DFT results

At the r2SCAN+rVV10 level, BaMnC [No. 129] shows a stiffness matrix element C<sub>11</sub> of 155 GPa, a stiffness matrix element C<sub>12</sub> of 54.3 GPa, a stiffness matrix element C<sub>13</sub> of 16.0 GPa, a stiffness matrix element C<sub>33</sub> of 79.3 GPa, a stiffness matrix element C<sub>44</sub> of 1.9 GPa and a stiffness matrix element C<sub>66</sub> of 79.3 GPa.